Calculated properties

Formula & Space group & System & Method & Result \\
\hline
Na$_2$SnTeO$_6$ & P2$_1$/c, no. 14 & for T = 300 K & r²SCAN & lattice thermal conductivity within one 100 nm grain (a) 4.7 W/(m K); lattice thermal conductivity within one 100 nm grain (b) 4.5 W/(m K); lattice thermal conductivity within one 100 nm grain (c) 4.8 W/(m K) \\
Rb$_2$Au$_3$Tl & Pmma, no. 51 & electron carriers & HSE06+SOC & highest power factor over relaxation time (300 K) 3.9 ×10¹⁰ W/(m K² s); highest power factor over relaxation time (600 K) 10 ×10¹⁰ W/(m K² s); highest power factor over relaxation time (900 K) 16 ×10¹⁰ W/(m K² s) \\
ScPt$_2$Zn & P4/mmm, no. 123 & - & PBEsol & lowest optical phonon at the zone centre (negative if imaginary) 101.6 cm⁻¹ \\
ScRhPtIn & I-4m2 & - & r²SCAN & field gradient Vzz (Sc) -0.87 ×10²¹ V/m²; field gradient's asymmetry (Sc) 0.00; quadrupole coupling size (Sc) 4.61 MHz; highest NQR line (Sc) 0.988 MHz; field gradient's asymmetry (Rh) 0.00 \\